Calculated properties

Calculations on Fe incorporated on the Ta sublattice in Sr3Ta6Si4O26 in P-62m with DFT-HSE06 (remark: further charges may be stable) yield a trap level E_t − E_v (+2/0) of 0.88 eV, a trap depth E_c − E_t (+2/0) of 3.83 eV, a trap level E_t − E_v (0/−1) of 0.94 eV, a trap depth E_c − E_t (0/−1) of 3.77 eV, a trap level E_t − E_v (−1/−2) of 1.24 eV and a trap depth E_c − E_t (−1/−2) of 3.47 eV.
With DD-RSH-CAM, we obtain for interstitial H in InAl3P4 in P-43m a trap level E_t − E_v (+1/−1) of 1.53 eV and a trap depth E_c − E_t (+1/−1) of 1.03 eV.
Calculations on Li incorporated on the Zn sublattice in cadmium zinc selenide (CdZnSe2) in R3m with r²SCAN+rVV10 with HSE06 band edges yield a trap level E_t − E_v (0/−1) of 0.09 eV and a trap depth E_c − E_t (0/−1) of 1.64 eV.
With DFT-HSE06, we obtain for N on Se's site in BaAsSe3 in P21/c (site 4e at 0.13 0.19 0.95) a trap level E_t − E_v (+1/0) of 0.90 eV, a trap depth E_c − E_t (+1/0) of 1.51 eV, a trap level E_t − E_v (0/−1) of 0.95 eV and a trap depth E_c − E_t (0/−1) of 1.47 eV.
With PBE0, we obtain for the O–Cl complex (O_i–Cl_O) in m-ZrO2 a trap level E_t − E_v (+1/−1) of 2.50 eV and a trap level E_t − E_v (−1/−2) of 5.50 eV.
With DFT-HSE06, we obtain for interstitial Cr in zinc-blende CdS in F-43m (remark: further charges may be stable) a trap level E_t − E_v (+3/+2) of 0.01 eV, a trap depth E_c − E_t (+3/+2) of 2.10 eV, a trap level E_t − E_v (+2/+1) of 1.10 eV and a trap depth E_c − E_t (+2/+1) of 1.01 eV.
Calculations on Co incorporated on the Mg sublattice in magnesium oxide (MgO) with r²SCAN with HSE06 band edges yield a trap level E_t − E_v (+2/+1) of 0.82 eV, a trap depth E_c − E_t (+2/+1) of 5.72 eV, a trap level E_t − E_v (+1/0) of 2.41 eV, a trap depth E_c − E_t (+1/0) of 4.13 eV, a trap level E_t − E_v (0/−1) of 4.91 eV and a trap depth E_c − E_t (0/−1) of 1.63 eV.
Calculations on Si incorporated on the vanadium sublattice in aluminum vanadium oxide (AlVO4) in P-1 (Wyckoff site 2i, x = 0.2, y = 0.1, z = 0.84) with DFT-HSE06 (remark: further charges may be stable) yield a trap level E_t − E_v (+1/0) of 0.55 eV, a trap depth E_c − E_t (+1/0) of 4.16 eV, a trap level E_t − E_v (0/−1) of 1.28 eV and a trap depth E_c − E_t (0/−1) of 3.44 eV.
Calculations on Nd incorporated on the Zn sublattice in magnesium zinc oxide (MgZn7O8) in Cm (2a (0.09, 0, 0.67)) with r²SCAN with HSE06 band edges (remark: further charges may be stable; 4f levels left out) yield a trap level E_t − E_v (+1/0) of 2.77 eV and a trap depth E_c − E_t (+1/0) of 0.04 eV.
Calculations on O on Se's site next to P on Se's site in 2H-WSe2 in P63/mmc with DFT-r2SCAN (remark: at or just beyond a band edge in HSE06) yield a trap level E_t − E_v (+1/0) of -0.13 eV.
With r²SCAN+rVV10 with HSE06 band edges, we obtain for F incorporated on the S sublattice in barium titanium sulfide (Ba2TiS4) in P21/m (Wyckoff position 4f (-0.01, 0.01, 0.72)) (remark: further charges may be stable) a trap level E_t − E_v (+1/0) of 2.25 eV and a trap depth E_c − E_t (+1/0) of 1.05 eV.
With DFT-HSE06, we obtain for Ge incorporated on the Si site in amorphous SiN1.333 (mean value for the sites sampled) (remark: this method failed its lab check in oxides; a learned potential made the glass; the carrier often lies away from the defect) a trap level E_t − E_v (0/−2) of 2.95 eV and a trap depth E_c − E_t (0/−2) of 1.26 eV.
Calculations on In incorporated on the Hf site in amorphous Al2HfO5 (mean value for the sites sampled) with DFT-HSE06 (remark: this method failed its lab check; a learned potential made the glass) yield a trap level E_t − E_v (0/−1) of 1.15 eV, a trap depth E_c − E_t (0/−1) of 4.58 eV, a trap level E_t − E_v (−1/−2) of 5.27 eV, a trap depth E_c − E_t (−1/−2) of 0.46 eV, a trap level E_t − E_v (−2/−3) of 4.20 eV and a trap depth E_c − E_t (−2/−3) of 1.53 eV.
With r²SCAN+rVV10 with HSE06 band edges, we obtain for F on S's site in BaAg2SnSeS3 in P1 (site 1a at 0.56 0.65 0.48) a trap level E_t − E_v (+1/−1) of 0.25 eV and a trap depth E_c − E_t (+1/−1) of 0.96 eV.
With DD-RSH-CAM, we obtain for Zr on Sc's site in Sr2ScSbO6 in P21/c a trap level E_t − E_v (+1/−1) of 6.09 eV and a trap depth E_c − E_t (+1/−1) of 1.24 eV.
Calculations on La incorporated on the Ba sublattice in apatite-type Ba5V3O12F (crystallographic site 4f, x/a = 1/3, y/b = 2/3, z/c = 0.0) with r²SCAN with HSE06 band edges (remark: further charges may be stable) yield a trap level E_t − E_v (+1/0) of 4.78 eV.